- cubic TiTa3 (Fm-3m): r²SCAN titanium site moment 0.74 μB
- tetragonal CsCeNb2O7 (P4/mmm): r2SCAN+U shifted to the HSE06 gap RI (long-wavelength limit) 2.02, ε_∞ 4.09, index of refraction at 589 nm 2.12, birefringence Δn at long wavelengths 0.049, optical birefringence at 589 nm 0.119, photon energy at which the direct absorption coefficient reaches 1 μm⁻¹ 2.31 eV
- ZnMoO4 (P-1): HSE E_form -1.84 eV/atom; vs measured: formation enthalpy = -1139.7 kJ/mol
- tetragonal Mg5Rh2AgBi2 (P4/mbm): r²SCAN imaginary dielectric function ε_2 (interband only) at 0.5 eV 108, imaginary dielectric function ε_2 (interband only) at 0.75 eV 68, imaginary dielectric function ε_2 (interband only) at 1 eV 59, imaginary dielectric function ε_2 (interband only) at 1.25 eV 33, imaginary dielectric function ε_2 (interband only) at 1.5 eV 26, imaginary dielectric function ε_2 (interband only) at 2 eV 19
- monoclinic Lu2Si2O7 (C2/m): r2SCAN, Reuss's bound at 300 K r2SCAN-calculated K_Reuss at 300 K 154.7 GPa
- (10-11)-oriented hexagonal CaAuAs surface (P63/mmc), outermost layer a half-occupied layer of Ca, subsurface Au: r²SCAN WF 3.02 eV
- (1 0 0)-oriented tetragonal CuZn2Al surface (I4/mmm), 5.6 Å film: r2SCAN+D4 surface energy γ 1.38 J m-2
- Pt(111) [Fm-3m]/TiO2(100) [P42/mnm] stack: r2SCAN+rVV10 shortest interfacial contact distance 2.05 Å, dipole potential step across the interface 0.0959 eV
- wurtzite AlN (P63mc), Y on Al's site: PBE0 (+/0) CTL above the VBM 0.48 eV
- YB12(100) [Fm-3m]/ScRh3(100) [Pm-3m] stack, fit 2: r2SCAN+rVV10 interface separation energy 6.10 J m-2, shortest interfacial contact distance 2.06 Å, work function difference (YB12 minus ScRh3) 0.455 eV
- triclinic ordered Ta0.5Nb0.5As2 (P1): HSE atomic volume 17.8 Å^3/atom
- triclinic CsMoH2Br8 (P-1): r2SCAN+U+rVV10 Cs 5p orbital occupancy per atom 6.0, mean energy of the filled cesium 5p states measured from the valence band edge -6.68 eV, Mo 4d orbital occupancy per atom 4.6, H 1s orbital occupancy per atom 0.6, mean energy of the filled hydrogen 1s states measured from the valence band edge -5.00 eV, Br 4p orbital occupancy per atom 5.3
- rhombohedral Ac2ZnCoO6 (R-3): r2SCAN+U conduction-band effective mass parallel to the ab plane 0.77 m₀, m_e*[001] 0.71 m₀
- orthorhombic CuF2 (Pnma): r2SCAN+U energy above the convex hull 54 meV per atom, density 4.80 g/cm^3; vs measured: CuF2 (P21/c): density = 4.85 g/cm³
- cubic ZnMn2Se4 (Fd-3m): r2SCAN with spin–orbit coupling orbital moment per Mn atom (M ∥ a) 0.015 μB, orbital moment per Se atom (M ∥ a) 0.009 μB
- SrIr2P2 (P32), Ni substituting for Ir (site 2 of 2), 1 in 18: optB88-vdW (remark: doubtful: it includes the strain energy of another functional's geometry) energy of substitution 0.47 eV
- tetragonal Zr3Cu2Al (P4/mmm): r²SCAN electronic DOS at the Fermi energy 0.62 per eV per atom
- rhombohedral Ba2PrSbO6 (R-3): r²SCAN average Ba vibrational frequency ω_av 92 cm^-1, average Pr vibrational frequency ω_av 158 cm^-1, average Sb vibrational frequency ω_av 245 cm^-1, average O vibrational frequency ω_av 373 cm^-1
- orthorhombic ordered In0.25Ga0.75P0.5Sb0.5 (Cmm2), -1.5% uniaxial strain along [100]: r²SCAN atomic volume 25.5 Å^3/atom
- monoclinic Ag6V2O5(AsO4)2 (C2/c): r²SCAN root mean square displacement (RMSD) of As along the crystallographic a axis at 298 K 0.095 Å, u_rms(As) along b at 298 K 0.107 Å, rms vibrational amplitude of arsenic in the c direction at 298 K 0.091 Å, root mean square displacement (RMSD) of O along the crystallographic a axis at 298 K 0.124 Å, u_rms(O) along b at 298 K 0.135 Å, rms vibrational amplitude of oxygen in the c direction at 298 K 0.121 Å
- trigonal ordered HgSe0.625Te0.375 (P3m1): DFT-LDA (remark: doubtful: it includes the strain energy of another functional's geometry) E_form -0.14 eV/atom
- orthorhombic BaTm2NiO5 (Immm): r2SCAN+U bulk modulus 154 GPa
- monoclinic BiSiF7 (P21): r²SCAN (remark: signs depend on the cell's orientation) electronic contribution to the Pockels coefficient r22 0.22 pm/V, electronic contribution to the Pockels coefficient r12 -0.15 pm/V, electronic contribution to the Pockels coefficient r61 -0.16 pm/V, electronic contribution to the Pockels coefficient r43 -0.04 pm/V, electronic contribution to the Pockels coefficient r32 -0.04 pm/V, electronic contribution to the Pockels coefficient r63 -0.05 pm/V
- amorphous Si72Y21Al7 oxynitride with 72% N: r2SCAN+rVV10 (remark: a learned potential made the glass; this method failed its lab check; its conductivities tend to be low) harmonic (Allen-Feldman) thermal conductivity at 100 K 0.399 W m⁻¹ K⁻¹, harmonic (Allen-Feldman) thermal conductivity at 150 K 0.611 W m⁻¹ K⁻¹, harmonic (Allen-Feldman) thermal conductivity at 200 K 0.772 W m⁻¹ K⁻¹, harmonic (Allen-Feldman) thermal conductivity at 250 K 0.893 W m⁻¹ K⁻¹, harmonic (Allen-Feldman) thermal conductivity at 400 K 1.11 W m⁻¹ K⁻¹, harmonic (Allen-Feldman) thermal conductivity at 500 K 1.18 W m⁻¹ K⁻¹
- orthorhombic KMg2ReN4 (Pmn21): r²SCAN magnitude of C_Q(Mg) 6.49 MHz, highest-frequency Mg NQR line 1.94 MHz, V_zz(Re) -20.1 ×10²¹ V/m², η of the EFG at Re 0.33, magnitude of C_Q(Re) 945 MHz, highest-frequency Re NQR line 278 MHz
- tetragonal CsRbTe (P4/nmm), -1.5% biaxial strain in the (001) plane: r²SCAN lowest Γ-point phonon frequency excluding acoustic modes (imaginary reported as negative) 40.98 cm^-1, average high-frequency dielectric constant 3.276, orientationally averaged refractive index in the long-wavelength limit 1.810, n_e − n_o 0.009
- triclinic NbMo4 (P-1): r²SCAN atomic volume 16.1 Å^3/atom
- cubic ScCo2Pb (Fm-3m): r²SCAN (remark: without LO-TO splitting) maximum zone-center phonon frequency (no LO-TO splitting) 240 cm^-1
- tetragonal Sc2HfTaRu4 (P4/mmm): r²SCAN bulk resistivity at room temperature 4.3 micro-ohm cm
- hexagonal MoF3 (P6322): r2SCAN+U density 4.68 g/cm^3, energy relative to competing phases 9 meV per atom; vs measured: MoF3 (VF3 type, rhombohedral, R-3c): density = 4.5 g/cm³ (powder, X-ray)
- trigonal Co2NiSb6 (P-31m), 121Sb Mössbauer resonance: r²SCAN Sb Mössbauer isomer shift with respect to InSb -0.77 mm/s, e²qQ for Sb -9.47 mm/s, V_zz(Sb) 21.6 ×10²¹ V/m², η of the EFG at Sb 0.21
- orthorhombic Sc3NiIr2 (Cmmm): r²SCAN DOS(E_F) (with SOC) 0.45 per eV per atom, cohesion energy calculated with SO coupling 5.79 eV/atom